{"formula": "NaTl(BF4)2", "sg": "P-3", "xc": "DFT-r2SCAN", "V_zz at the B nucleus [×10²¹ V/m²]": 0.036, "boron electric field gradient (EFG) asymmetry parameter": 0.00, "modulus of the boron nuclear quadrupole coupling e²Qq/h [MHz]": 0.036, "highest NQR transition frequency for B [MHz]": 0.018}
{"formula": "InRh₂Nb₂", "sg": "P4/mbm", "xc": "DFT-r2SCAN", "V_zz at the In nucleus [×10²¹ V/m²]": 4.17, "indium electric field gradient (EFG) asymmetry parameter": 0.00, "modulus of the indium nuclear quadrupole coupling e²Qq/h [MHz]": 77.8, "highest NQR transition frequency for In [MHz]": 13.0}
{"formula": "Ta₃CrS₆", "sg": "P6₃22", "xc": "DFT-r2SCAN", "V_zz at the Cr nucleus [×10²¹ V/m²]": -2.07, "chromium electric field gradient (EFG) asymmetry parameter": 0.00, "modulus of the chromium nuclear quadrupole coupling e²Qq/h [MHz]": 7.51, "highest NQR transition frequency for Cr [MHz]": 3.76, "V_zz at the S nucleus [×10²¹ V/m²]": 3.70, "sulfur electric field gradient (EFG) asymmetry parameter": 0.14}
{"formula": "C₆H₁₇GeN₃S₃", "sg": "P1̄", "xc": "r²SCAN+rVV10", "V_zz at the Ge nucleus [×10²¹ V/m²]": 7.78, "germanium electric field gradient (EFG) asymmetry parameter": 0.78, "modulus of the germanium nuclear quadrupole coupling e²Qq/h [MHz]": 36.9, "highest NQR transition frequency for Ge [MHz]": 5.83}
{"formula": "NpCa₂Cs₃S₆", "sg": "C2/m", "xc": "r²SCAN+rVV10", "V_zz at the Ca nucleus [×10²¹ V/m²]": 1.10, "calcium electric field gradient (EFG) asymmetry parameter": 0.19, "modulus of the calcium nuclear quadrupole coupling e²Qq/h [MHz]": 1.09, "highest NQR transition frequency for Ca [MHz]": 0.232}
{"formula": "HgMgKCl₅", "sg": "C2/c", "xc": "r²SCAN+rVV10", "V_zz at the K nucleus [×10²¹ V/m²]": 1.58, "potassium electric field gradient (EFG) asymmetry parameter": 0.85, "modulus of the potassium nuclear quadrupole coupling e²Qq/h [MHz]": 2.30, "highest NQR transition frequency for K [MHz]": 1.28, "V_zz at the Mg nucleus [×10²¹ V/m²]": -0.96, "magnesium electric field gradient (EFG) asymmetry parameter": 0.76}
{"formula": "Zr₃Hf₃GeSb₂", "sg": "P6̄2m", "xc": "DFT-r2SCAN", "V_zz at the Sb nucleus [×10²¹ V/m²]": 1.15, "antimony electric field gradient (EFG) asymmetry parameter": 0.00, "modulus of the antimony nuclear quadrupole coupling e²Qq/h [MHz]": 15.0, "highest NQR transition frequency for Sb [MHz]": 4.51}
{"formula": "Zn₃AuPd₄", "sg": "P4/mmm", "xc": "DFT-r2SCAN", "V_zz at the Pd nucleus [×10²¹ V/m²]": -4.43, "palladium electric field gradient (EFG) asymmetry parameter": 0.84, "modulus of the palladium nuclear quadrupole coupling e²Qq/h [MHz]": 70.7, "highest NQR transition frequency for Pd [MHz]": 19.2}
{"formula": "GaNiMgSr", "sg": "R3m", "xc": "DFT-r2SCAN", "V_zz at the Ga nucleus [×10²¹ V/m²]": 11.6, "gallium electric field gradient (EFG) asymmetry parameter": 0.00, "modulus of the gallium nuclear quadrupole coupling e²Qq/h [MHz]": 48.1, "highest NQR transition frequency for Ga [MHz]": 24.0}
{"formula": "α′H-Ca2SiO4", "sg": "Pnma", "xc": "DFT-r2SCAN", "V_zz at the Si nucleus [×10²¹ V/m²]": 0.75, "silicon electric field gradient (EFG) asymmetry parameter": 0.80}
{"formula": "CrMgGd₂O₆", "sg": "P1̄", "xc": "r²SCAN+U", "V_zz at the Gd nucleus [×10²¹ V/m²]": -16.2, "gadolinium electric field gradient (EFG) asymmetry parameter": 0.52, "modulus of the gadolinium nuclear quadrupole coupling e²Qq/h [MHz]": 499, "highest NQR transition frequency for Gd [MHz]": 260, "V_zz at the Mg nucleus [×10²¹ V/m²]": 0.71, "magnesium electric field gradient (EFG) asymmetry parameter": 0.87}
{"formula": "Al₃RhYLa₂Si₂", "sg": "Amm2", "xc": "DFT-r2SCAN", "V_zz at the Rh nucleus [×10²¹ V/m²]": -2.80, "rhodium electric field gradient (EFG) asymmetry parameter": 0.19, "V_zz at the Si nucleus [×10²¹ V/m²]": -4.23, "silicon electric field gradient (EFG) asymmetry parameter": 0.35}
{"formula": "ReFeP", "sg": "Pnma", "xc": "DFT-r2SCAN", "V_zz at the P nucleus [×10²¹ V/m²]": 3.70, "phosphorus electric field gradient (EFG) asymmetry parameter": 0.15}
{"formula": "Mo₃Hf₃As₂P", "sg": "P6̄2m", "xc": "DFT-r2SCAN", "V_zz at the Hf nucleus [×10²¹ V/m²]": 13.6, "hafnium electric field gradient (EFG) asymmetry parameter": 0.76, "modulus of the hafnium nuclear quadrupole coupling e²Qq/h [MHz]": 1110, "highest NQR transition frequency for Hf [MHz]": 223, "V_zz at the Mo nucleus [×10²¹ V/m²]": 3.58, "molybdenum electric field gradient (EFG) asymmetry parameter": 0.51}
{"formula": "C8H7N3O3S", "sg": "P-1", "xc": "r²SCAN+rVV10", "V_zz at the S nucleus [×10²¹ V/m²]": 18.1, "sulfur electric field gradient (EFG) asymmetry parameter": 0.86, "modulus of the sulfur nuclear quadrupole coupling e²Qq/h [MHz]": 30.3, "highest NQR transition frequency for S [MHz]": 16.9}
{"formula": "MnZnBr₄", "sg": "R3̄m", "xc": "r²SCAN+U+rVV10", "V_zz at the Zn nucleus [×10²¹ V/m²]": 0.42, "zinc electric field gradient (EFG) asymmetry parameter": 0.01, "modulus of the zinc nuclear quadrupole coupling e²Qq/h [MHz]": 1.23, "highest NQR transition frequency for Zn [MHz]": 0.368, "V_zz at the Mn nucleus [×10²¹ V/m²]": -0.116, "manganese electric field gradient (EFG) asymmetry parameter": 0.44}
{"formula": "C₂₄H₃₀F₈N₂O₆", "sg": "P1̄", "xc": "r²SCAN+rVV10", "V_zz at the N nucleus [×10²¹ V/m²]": -8.70, "nitrogen electric field gradient (EFG) asymmetry parameter": 0.37, "modulus of the nitrogen nuclear quadrupole coupling e²Qq/h [MHz]": 4.30, "highest NQR transition frequency for N [MHz]": 3.62}
{"formula": "PuCoSrO₆", "sg": "P3̄1c", "xc": "r²SCAN+U", "V_zz at the Sr nucleus [×10²¹ V/m²]": -7.45, "strontium electric field gradient (EFG) asymmetry parameter": 0.00, "modulus of the strontium nuclear quadrupole coupling e²Qq/h [MHz]": 55.0, "highest NQR transition frequency for Sr [MHz]": 9.16, "V_zz at the Co nucleus [×10²¹ V/m²]": -1.59, "cobalt electric field gradient (EFG) asymmetry parameter": 0.00}
{"formula": "K₂MnP₂O₈", "sg": "P3̄", "xc": "r²SCAN+U", "V_zz at the K nucleus [×10²¹ V/m²]": -1.25, "potassium electric field gradient (EFG) asymmetry parameter": 0.00, "modulus of the potassium nuclear quadrupole coupling e²Qq/h [MHz]": 1.83, "highest NQR transition frequency for K [MHz]": 0.913, "V_zz at the Mn nucleus [×10²¹ V/m²]": -0.60, "manganese electric field gradient (EFG) asymmetry parameter": 0.00}
{"formula": "Rh₃V₂Nb", "sg": "P4/mmm", "xc": "DFT-r2SCAN", "V_zz at the Nb nucleus [×10²¹ V/m²]": -3.86, "niobium electric field gradient (EFG) asymmetry parameter": 0.00, "modulus of the niobium nuclear quadrupole coupling e²Qq/h [MHz]": 29.9, "highest NQR transition frequency for Nb [MHz]": 4.98, "V_zz at the V nucleus [×10²¹ V/m²]": 1.04, "vanadium electric field gradient (EFG) asymmetry parameter": 0.00}
{"formula": "Y3RhSi2", "sg": "Pnma", "xc": "DFT-r2SCAN", "V_zz at the Rh nucleus [×10²¹ V/m²]": 17.8, "rhodium electric field gradient (EFG) asymmetry parameter": 0.03}
{"formula": "A15 SnTa₃", "xc": "DFT-r2SCAN", "V_zz at the Ta nucleus [×10²¹ V/m²]": -3.37, "tantalum electric field gradient (EFG) asymmetry parameter": 0.00, "modulus of the tantalum nuclear quadrupole coupling e²Qq/h [MHz]": 259, "highest NQR transition frequency for Ta [MHz]": 55.4, "V_zz at the Sn nucleus [×10²¹ V/m²]": 0.00}
{"formula": "La6FeAs2", "sg": "P-62m", "xc": "r²SCAN+rVV10", "V_zz at the Fe nucleus [×10²¹ V/m²]": -5.60, "iron electric field gradient (EFG) asymmetry parameter": 0.11, "V_zz at the As nucleus [×10²¹ V/m²]": -0.54, "arsenic electric field gradient (EFG) asymmetry parameter": 0.50, "modulus of the arsenic nuclear quadrupole coupling e²Qq/h [MHz]": 4.09, "highest NQR transition frequency for As [MHz]": 2.13}
{"formula": "Ti2Co2Pt", "sg": "Cmcm", "xc": "DFT-r2SCAN", "V_zz at the Ti nucleus [×10²¹ V/m²]": 0.73, "titanium electric field gradient (EFG) asymmetry parameter": 0.92, "modulus of the titanium nuclear quadrupole coupling e²Qq/h [MHz]": 4.37, "highest NQR transition frequency for Ti [MHz]": 0.850, "V_zz at the Co nucleus [×10²¹ V/m²]": -2.30, "cobalt electric field gradient (EFG) asymmetry parameter": 0.71}
{"formula": "Mn(BH₄)₂ (manganese(II) borohydride)", "sg": "P4̄n2", "xc": "DFT-r2SCAN", "V_zz at the Mn nucleus [×10²¹ V/m²]": -0.70, "manganese electric field gradient (EFG) asymmetry parameter": 0.00, "modulus of the manganese nuclear quadrupole coupling e²Qq/h [MHz]": 5.59, "highest NQR transition frequency for Mn [MHz]": 1.68, "V_zz at the B nucleus [×10²¹ V/m²]": 0.41, "boron electric field gradient (EFG) asymmetry parameter": 0.05}
{"formula": "Mg₅BaGe₂", "sg": "Immm", "xc": "DFT-r2SCAN", "V_zz at the Ba nucleus [×10²¹ V/m²]": 6.77, "barium electric field gradient (EFG) asymmetry parameter": 0.27, "modulus of the barium nuclear quadrupole coupling e²Qq/h [MHz]": 38.6, "highest NQR transition frequency for Ba [MHz]": 19.5, "V_zz at the Ge nucleus [×10²¹ V/m²]": -2.19, "germanium electric field gradient (EFG) asymmetry parameter": 0.87}
{"formula": "BaMn(SeO4)2", "sg": "R-3", "xc": "r²SCAN+U", "V_zz at the Ba nucleus [×10²¹ V/m²]": 3.83, "barium electric field gradient (EFG) asymmetry parameter": 0.00, "modulus of the barium nuclear quadrupole coupling e²Qq/h [MHz]": 21.8, "highest NQR transition frequency for Ba [MHz]": 10.9, "V_zz at the Mn nucleus [×10²¹ V/m²]": -0.76, "manganese electric field gradient (EFG) asymmetry parameter": 0.00}
{"formula": "TlBiTe₂ (thallium bismuth ditelluride)", "sg": "R3̄m", "xc": "r²SCAN+rVV10", "V_zz at the Tl nucleus [×10²¹ V/m²]": -3.87, "thallium electric field gradient (EFG) asymmetry parameter": 0.00, "V_zz at the Bi nucleus [×10²¹ V/m²]": -0.99, "bismuth electric field gradient (EFG) asymmetry parameter": 0.00, "modulus of the bismuth nuclear quadrupole coupling e²Qq/h [MHz]": 10.1, "highest NQR transition frequency for Bi [MHz]": 1.69}
{"formula": "Ni₅P₂", "sg": "Ibam", "xc": "DFT-r2SCAN", "V_zz at the P nucleus [×10²¹ V/m²]": -3.56, "phosphorus electric field gradient (EFG) asymmetry parameter": 0.23}
{"formula": "V6SnP", "sg": "Pm-3", "xc": "DFT-r2SCAN", "V_zz at the V nucleus [×10²¹ V/m²]": -0.83, "vanadium electric field gradient (EFG) asymmetry parameter": 0.92, "modulus of the vanadium nuclear quadrupole coupling e²Qq/h [MHz]": 1.04, "highest NQR transition frequency for V [MHz]": 0.203, "V_zz at the Sn nucleus [×10²¹ V/m²]": 0.00, "V_zz at the P nucleus [×10²¹ V/m²]": 0.00}
{"formula": "TeS₂ (tellurium disulfide)", "sg": "C2", "xc": "r²SCAN+rVV10", "V_zz at the Te nucleus [×10²¹ V/m²]": -103, "tellurium electric field gradient (EFG) asymmetry parameter": 0.21, "V_zz at the S nucleus [×10²¹ V/m²]": -20.7, "sulfur electric field gradient (EFG) asymmetry parameter": 0.78, "modulus of the sulfur nuclear quadrupole coupling e²Qq/h [MHz]": 34.8, "highest NQR transition frequency for S [MHz]": 19.1}
{"formula": "Ga₂CuMg", "sg": "R3m", "xc": "DFT-r2SCAN", "V_zz at the Mg nucleus [×10²¹ V/m²]": -0.98, "magnesium electric field gradient (EFG) asymmetry parameter": 0.00, "modulus of the magnesium nuclear quadrupole coupling e²Qq/h [MHz]": 4.70, "highest NQR transition frequency for Mg [MHz]": 1.41, "V_zz at the Cu nucleus [×10²¹ V/m²]": 1.70, "copper electric field gradient (EFG) asymmetry parameter": 0.00}